Simulation summary

Crystal; Symmetry; Theory; Result
K3FeAs2O6; P-3m1; r2SCAN + spin-orbit coupling; "magnetic anisotropy constant 0.064 MJ/m³; magnetic anisotropy energy 0.075 meV per magnetic atom"
Cr3Rh4; #12; r2SCAN + spin-orbit coupling; "magnetic anisotropy constant 1.81 MJ/m³; magnetic anisotropy energy 0.36 meV per magnetic atom; magnetic anisotropy field 18 T; magnetic hardness parameter 6.03; bound on the energy product 12 kJ/m³; spin magnetisation 0.25 T"
CoMn2Te4; #12; r2SCAN + spin-orbit coupling; "magnetic anisotropy constant 4.71 MJ/m³; magnetic anisotropy energy 1.6 meV per magnetic atom; magnetic anisotropy field 18 T; magnetic hardness parameter 3.78; bound on the energy product 83 kJ/m³; spin magnetisation 0.64 T"
BaMn2Bi2; I4/mmm; r2SCAN + spin-orbit coupling; "magnetic anisotropy constant 2.15 MJ/m³; magnetic anisotropy energy 0.98 meV per magnetic atom"
ScMn3C2; #38; r2SCAN + spin-orbit coupling; "magnetic anisotropy constant 0.71 MJ/m³; magnetic anisotropy energy 0.10 meV per magnetic atom; magnetic anisotropy field 1.6 T; magnetic hardness parameter 0.83; bound on the energy product 254 kJ/m³; spin magnetisation 1.13 T"
V3Cr3Sn2; R32; r2SCAN + spin-orbit coupling; "magnetic anisotropy constant 0.44 MJ/m³; magnetic anisotropy energy 0.060 meV per magnetic atom"
Co3Ni13; #38; r2SCAN + spin-orbit coupling; "magnetic anisotropy constant 0.71 MJ/m³; magnetic anisotropy energy 0.047 meV per magnetic atom; magnetic anisotropy field 1.7 T; magnetic hardness parameter 0.90; bound on the energy product 216 kJ/m³; spin magnetisation 1.04 T"
Nb2FeAu; #123; r2SCAN + spin-orbit coupling; "magnetic anisotropy constant 0.84 MJ/m³; magnetic anisotropy energy 0.34 meV per magnetic atom"
Fe2ZnAl3; #123; r2SCAN + spin-orbit coupling; "magnetic anisotropy constant 0.25 MJ/m³; magnetic anisotropy energy 0.059 meV per magnetic atom"
IrPdPt2; #123; r2SCAN + spin-orbit coupling; "magnetic anisotropy constant -2.68 MJ/m³; magnetic anisotropy energy -0.50 meV per magnetic atom; spin magnetisation 0.21 T"
KTlFeBr5; #15; r2SCAN + spin-orbit coupling; "magnetic anisotropy constant 0.10 MJ/m³; magnetic anisotropy energy 0.17 meV per magnetic atom"
PbMnInBr5; C2/c; r2SCAN + spin-orbit coupling; "magnetic anisotropy constant 0.029 MJ/m³; magnetic anisotropy energy 0.050 meV per magnetic atom"
BaCa2F7; #12; r2SCAN + spin-orbit coupling; "magnetic anisotropy constant 0.022 MJ/m³; magnetic anisotropy energy 0.020 meV per magnetic atom; spin magnetisation 0.08 T"
Na2FeSe2; #72; r2SCAN + spin-orbit coupling; "magnetic anisotropy constant 0.24 MJ/m³; magnetic anisotropy energy 0.17 meV per magnetic atom"
Mn3ZnCN; #164; r2SCAN + spin-orbit coupling; "magnetic anisotropy constant 0.27 MJ/m³; magnetic anisotropy energy 0.037 meV per magnetic atom"
ScMnPdPt; #47; r2SCAN + spin-orbit coupling; "magnetic anisotropy constant 3.46 MJ/m³; magnetic anisotropy energy 1.4 meV per magnetic atom"
LiFe2F6; #102; r2SCAN + spin-orbit coupling; "magnetic anisotropy constant 0.48 MJ/m³; magnetic anisotropy energy 0.15 meV per magnetic atom"
KFe2Se3; #63; r2SCAN + spin-orbit coupling; "magnetic anisotropy constant 0.16 MJ/m³; magnetic anisotropy energy 0.079 meV per magnetic atom"
Na3CoF7; #8; r2SCAN + spin-orbit coupling; "magnetic anisotropy constant 0.46 MJ/m³; magnetic anisotropy energy 0.40 meV per magnetic atom; spin magnetisation 0.08 T"
CuCrZrS4; #74; r2SCAN + spin-orbit coupling; magnetic anisotropy constant 0.036 MJ/m³
La4FeSn; #71; r2SCAN + spin-orbit coupling; "magnetic anisotropy constant 0.20 MJ/m³; magnetic anisotropy energy 0.23 meV per magnetic atom; spin magnetisation 0.10 T"
CrMn2Co3; #65; r2SCAN + spin-orbit coupling; "magnetic anisotropy constant 0.070 MJ/m³; magnetic anisotropy energy 0.0050 meV per magnetic atom; magnetic hardness parameter 0.16; bound on the energy product 133 kJ/m³; spin magnetisation 1.87 T"
Ni2CoSi; #123; r2SCAN + spin-orbit coupling; "magnetic anisotropy constant 0.74 MJ/m³; magnetic anisotropy energy 0.19 meV per magnetic atom"
Mn2NiGaC; #123; r2SCAN + spin-orbit coupling; "magnetic anisotropy constant 0.91 MJ/m³; magnetic anisotropy energy 0.17 meV per magnetic atom"